At the r2SCAN level, GdHf7O15F in P1, No. 1 shows a unit cell volume (Z = 1) of 286.6 Å³ and a volume per atom of 11.94 Å³.

At the PET-OMat-S (machine-learned potential) level, tetragonal PdF2 (remark: doubtful: it relaxed to a cell whose proportions differ from the given one's by over 8%) shows a unit cell volume of 86.23 Å³ and a number of formula units Z of 2.

According to BEEF-vdW, Sc3PS2 in C2/m has a unit cell volume (12 atoms) of 219.2 Å³.

At the r2SCAN level, KTaF6 in Fm-3m, No. 225 shows a unit cell volume (32 atoms) of 753.9 Å³.

According to HSEsol, Hf6WSi in Pm-3, No. 200 has a unit cell volume of 157.0 Å³, a number of formula units Z of 1 and a volume per atom of 19.63 Å³.

At the CHGNet 0.3.0 (machine-learned potential) level, omega-phase Ti shows a unit cell volume of 52.14 Å³, a number of atoms in the cell of 3 and a volume per atom of 17.38 Å³.

According to TPSS, NbNiCuAl in F-43m, No. 216 has a unit cell volume of 216.4 Å³ and a number of formula units Z of 4.

At the r2SCAN level, La2Th2O7 in R-3m, No. 166 shows a unit cell volume (hexagonal axes, 33 atoms) of 510.2 Å³.